First-principles data

cesium tin lead antimonide (Cs2SnPbSb2) (No. 6); LDA; cell volume V (Z = 1) 233.7 Å³; volume per atom 38.94 Å³
MgHg3STe3 (No. 25); PBEsol; cell volume V 250.9 Å³; number of formula units Z 1
Ba3PtGa2 (C2/c); r2SCAN; cell volume V (24 atoms) 799.0 Å³
Sr2Co2ScN3 (C2/m); r2SCAN; cell volume V (160 atoms) 2555 Å³
Al2PAs (No. 160); PBEsol; cell volume V (hexagonal axes) 519.1 Å³; number of formula units Z 6; volume per atom 21.63 Å³
zinc beryllium selenide (ZnBe3Se4) (No. 121); r2SCAN; cell volume V 295.7 Å³; number of formula units Z 2
Lu2Si2O7 (No. 12); PBEsol; cell volume V (22 atoms) 277.4 Å³; volume per atom 12.61 Å³
cobalt lithium zinc germanide (Co8Li3ZnGe4) (No. 139); r2SCAN; cell volume V 357.9 Å³; number of formula units Z 2
alpha-MoSi2 (No. 139); SevenNet-0 (machine-learned potential); cell volume V (Z = 2) 81.78 Å³
TaHfCN (No. 160); PBEsol; cell volume V (hexagonal axes) 134.7 Å³; number of formula units Z 3; volume per atom 11.22 Å³
TiSF (Pmmn); r²SCAN+rVV10; cell volume V (6 atoms) 97.50 Å³; volume per atom 16.25 Å³
AlB2AsPSb (No. 8); PBEsol; cell volume V (24 atoms) 415.1 Å³
rubidium potassium gold arsenide (RbKAuAs) (No. 40); r²SCAN+D4; cell volume V (16 atoms) 493.3 Å³; volume per atom 30.83 Å³
YAgGa intermetallic (No. 187); optB86b-vdW; cell volume V 124.2 Å³; number of formula units Z 2; volume per atom 20.69 Å³
Zr2MnIr2NiAl2 (No. 115); r2SCAN; cell volume V (Z = 1) 120.0 Å³
MoFeP (Pnma); PBE; cell volume V (12 atoms) 145.3 Å³
Ca4LaSbTe4 (Immm); PBEsol; cell volume V 636.4 Å³; number of formula units Z 2; volume per atom 31.82 Å³
GeZr2TiO8 (No. 12); MACE-MPA-0 (machine-learned potential); cell volume V (24 atoms) 281.8 Å³
barium ruthenium nitride (BaRuN3) (No. 63); OFR2; cell volume V (Z = 4) 313.8 Å³; volume per atom 15.69 Å³
yttrium aluminum chloride (Y4AlCl5) (No. 12); r2SCAN; cell volume V (20 atoms) 553.7 Å³
cubic BaTiO3 (No. 221); PET-OMATPES (a learned potential that was trained on r²SCAN), at its own relaxed structure and not DFT's; cell volume V 63.80 Å³; number of formula units Z 1
Nb6CN5 (R32); LDA; cell volume V (hexagonal axes, Z = 3) 382.6 Å³
Ti3Ni2Au3 intermetallic (No. 189); r²SCAN+rVV10; cell volume V 120.1 Å³; number of formula units Z 1; volume per atom 15.02 Å³
lead beryllium germanide (PbBe2Ge2) (No. 129); LDA; cell volume V 162.8 Å³; number of atoms in the cell 10